* SrZn2AlSi [C2]: r²SCAN conventional cell volume (Z = 2) 195.7 Å³
* Pt [Fm-3m]: HSE06 unit-cell volume (4 atoms) 60.55 Å³, volume per atom 15.14 Å³